Computed values

Formula, Theory, Remark, Result
amorphous 46.7HfO2–16.7La2O3–16.7Y2O3–20TiO2 (mol%), r2SCAN+rVV10, a learned potential made the glass; this method failed its lab check; its conductivities tend to be low, Allen-Feldman thermal conductivity at 100 K 0.421 W m⁻¹ K⁻¹; Allen-Feldman thermal conductivity at 150 K 0.573 W m⁻¹ K⁻¹; Allen-Feldman thermal conductivity at 200 K 0.683 W m⁻¹ K⁻¹; Allen-Feldman thermal conductivity at 250 K 0.760 W m⁻¹ K⁻¹; Allen-Feldman thermal conductivity at 400 K 0.878 W m⁻¹ K⁻¹; Allen-Feldman thermal conductivity at 500 K 0.914 W m⁻¹ K⁻¹
amorphous In20Ga8S66Se6, r2SCAN+rVV10, a learned potential made the glass; this method failed its lab check; its conductivities tend to be low, Allen-Feldman thermal conductivity at 100 K 0.163 W m⁻¹ K⁻¹; Allen-Feldman thermal conductivity at 150 K 0.182 W m⁻¹ K⁻¹; Allen-Feldman thermal conductivity at 200 K 0.191 W m⁻¹ K⁻¹; Allen-Feldman thermal conductivity at 250 K 0.196 W m⁻¹ K⁻¹; Allen-Feldman thermal conductivity at 400 K 0.202 W m⁻¹ K⁻¹; Allen-Feldman thermal conductivity at 500 K 0.203 W m⁻¹ K⁻¹
amorphous 81.7SiO2–12.4La2O3–5.9Al2O3 (mol%), r2SCAN+rVV10, a learned potential made the glass; this method failed its lab check; its conductivities tend to be low, Allen-Feldman thermal conductivity at 600 K 0.881 W m⁻¹ K⁻¹
amorphous Hf62Zr38 oxynitride with 47% N, r2SCAN+rVV10, a learned potential made the glass; this method failed its lab check; its conductivities tend to be low, Allen-Feldman thermal conductivity at 100 K 0.412 W m⁻¹ K⁻¹; Allen-Feldman thermal conductivity at 150 K 0.568 W m⁻¹ K⁻¹; Allen-Feldman thermal conductivity at 200 K 0.688 W m⁻¹ K⁻¹; Allen-Feldman thermal conductivity at 250 K 0.776 W m⁻¹ K⁻¹; Allen-Feldman thermal conductivity at 400 K 0.919 W m⁻¹ K⁻¹; Allen-Feldman thermal conductivity at 500 K 0.963 W m⁻¹ K⁻¹
amorphous B44Ge36Si20 oxide, r2SCAN+rVV10, a learned potential made the glass; this method failed its lab check; its conductivities tend to be low, Allen-Feldman thermal conductivity at 600 K 0.589 W m⁻¹ K⁻¹
amorphous Ge50Se30Te20, r2SCAN+rVV10, a learned potential made the glass; this method failed its lab check; its conductivities tend to be low, Allen-Feldman thermal conductivity at 600 K 0.185 W m⁻¹ K⁻¹
amorphous Ge28Te45S17Se10, r2SCAN+rVV10, a learned potential made the glass; this method failed its lab check; its conductivities tend to be low, Allen-Feldman thermal conductivity at 600 K 0.129 W m⁻¹ K⁻¹
amorphous Si51Ca49 oxide, r2SCAN+rVV10, a learned potential made the glass; this method failed its lab check; its conductivities tend to be low, Allen-Feldman thermal conductivity at 600 K 0.940 W m⁻¹ K⁻¹
amorphous 72.9Nb2O5–14Ta2O5–13.1TiO2 (mol%), r2SCAN+rVV10, a learned potential made the glass; this method failed its lab check; its conductivities tend to be low, Allen-Feldman thermal conductivity at 600 K 0.870 W m⁻¹ K⁻¹
amorphous 66.7TiO2–25.8HfO2–7.5Lu2O3 (mol%), r2SCAN+rVV10, a learned potential made the glass; this method failed its lab check; its conductivities tend to be low, Allen-Feldman thermal conductivity at 100 K 0.419 W m⁻¹ K⁻¹; Allen-Feldman thermal conductivity at 150 K 0.617 W m⁻¹ K⁻¹; Allen-Feldman thermal conductivity at 200 K 0.770 W m⁻¹ K⁻¹; Allen-Feldman thermal conductivity at 250 K 0.881 W m⁻¹ K⁻¹; Allen-Feldman thermal conductivity at 400 K 1.06 W m⁻¹ K⁻¹; Allen-Feldman thermal conductivity at 500 K 1.12 W m⁻¹ K⁻¹
amorphous 73.8GeO2–2.6La2O3–23.6TeO2 (mol%), r2SCAN+rVV10, a learned potential made the glass; this method failed its lab check; its conductivities tend to be low, Allen-Feldman thermal conductivity at 100 K 0.337 W m⁻¹ K⁻¹; Allen-Feldman thermal conductivity at 150 K 0.427 W m⁻¹ K⁻¹; Allen-Feldman thermal conductivity at 200 K 0.483 W m⁻¹ K⁻¹; Allen-Feldman thermal conductivity at 250 K 0.521 W m⁻¹ K⁻¹; Allen-Feldman thermal conductivity at 400 K 0.585 W m⁻¹ K⁻¹; Allen-Feldman thermal conductivity at 500 K 0.606 W m⁻¹ K⁻¹
amorphous Hf50Al28Si22 oxide, r2SCAN+rVV10, a learned potential made the glass; this method failed its lab check; its conductivities tend to be low, Allen-Feldman thermal conductivity at 100 K 0.347 W m⁻¹ K⁻¹; Allen-Feldman thermal conductivity at 150 K 0.487 W m⁻¹ K⁻¹; Allen-Feldman thermal conductivity at 200 K 0.596 W m⁻¹ K⁻¹; Allen-Feldman thermal conductivity at 250 K 0.677 W m⁻¹ K⁻¹; Allen-Feldman thermal conductivity at 400 K 0.817 W m⁻¹ K⁻¹; Allen-Feldman thermal conductivity at 500 K 0.863 W m⁻¹ K⁻¹